Li2CdSiS4 (space group I-4) by DFT (r2SCAN) -> heat of formation -1.13 eV per atom
MgIrGa (space group P6̄m2) by DFT (r2SCAN) -> heat of formation -0.49 eV per atom